Calculated properties

monoclinic lithium iron palladium fluoride (Li3Fe2PdF12) (space group P21/c, No. 14) by r2SCAN+U => cell volume (Z = 2) 400.0 Å³
cubic intermetallic Li3Au (space group Fm-3m, No. 225) by PBEsol => volume of the conventional unit cell 244.8 Å³, number of formula units Z 4
SnGeTe2 (space group R3m) by r2SCAN+rVV10 => volume of the unit cell (hexagonal axes) 1420 Å³, number of formula units Z 12, volume per atom 29.58 Å³
tetragonal intermetallic HfPtAuCu (space group I-4m2, No. 119) by r²SCAN => volume of the unit cell (Z = 2) 128.2 Å³
Cs3Ga8Bi (space group I-4m2) by r²SCAN => unit-cell volume 708.2 Å³, number of formula units Z 2
Y5GaGe3 (space group Cm) by PBEsol => conventional cell volume (Z = 2) 417.1 Å³
rhombohedral Sr2AsI (space group R-3m, No. 166) by HSE06 => cell volume (hexagonal axes) 435.7 Å³, number of atoms in the cell 12, volume per atom 36.31 Å³
orthorhombic dititanium trioxide (space group Pbcn, No. 60) by SevenNet-0 (machine-learned potential) => unit cell volume 206.7 Å³, number of atoms in the cell 20
tetragonal scandium gold germanide (ScAuGe) (space group P42/mmc, No. 131) by PET-OMat-S (machine-learned potential) => volume of the unit cell 129.3 Å³, number of atoms in the cell 6
rhombohedral rhodium silver boride (Rh2AgB) (space group R-3m, No. 166) by r²SCAN => cell volume V (hexagonal axes) 156.2 Å³, number of atoms in the cell 12
monoclinic tantalum niobium tin oxide (TaNbSnO6) (space group C2, No. 5) by HSE06 => cell volume (Z = 4) 467.1 Å³
rhombohedral Sn2SeTe (space group R-3m, No. 166) by PBEsol => unit-cell volume (hexagonal axes) 343.3 Å³, number of formula units Z 3, volume per atom 28.61 Å³
HgCdO2 (space group C2/m) by r2SCANh => unit cell volume 128.0 Å³, number of formula units Z 2, volume per atom 16.00 Å³
Ba5CAs2 (space group Pnma) by r²SCAN => cell volume V (Z = 4) 1067 Å³, volume per atom 33.33 Å³
rhombohedral potassium scandium selenide (KScSe2) (space group R-3m, No. 166) by PBE => volume of the unit cell (hexagonal axes) 318.5 Å³, number of formula units Z 3, volume per atom 26.54 Å³
wurtzite-stannite SnHgAg2Se4 by PBEsol => cell volume (16 atoms) 436.8 Å³